formula & symmetry & case & functional & result \\
\hline
Cu2CdGeTe2Se2 & C2 & F on Se's site & HSE & (+1/-1) charge transition level above the VBM 0.55 eV; (+1/-1) charge transition level below the CBM 0.24 eV \\
SrZrTeO6 & #163 & - & r²SCAN & abs(CQ) for O 6.10 MHz; maximum oxygen nuclear quadrupole resonance (NQR) frequency 1.82 MHz \\
Ba2HfTe2S2 & #139 & - & r²SCAN+rVV10 & abs(CQ) for Hf 714 MHz; maximum hafnium nuclear quadrupole resonance (NQR) frequency 153 MHz; tellurium electric field gradient (Vzz) 7.00 ×10²¹ V/m²; asymmetry parameter of the electric field gradient at Te 0.00; sulfur electric field gradient (Vzz) 1.23 ×10²¹ V/m²; asymmetry parameter of the electric field gradient at S 0.04 \\
Ga2Al4Sb3As3 & #156 & - & GAM & formation energy 0.15 eV atom⁻¹ \\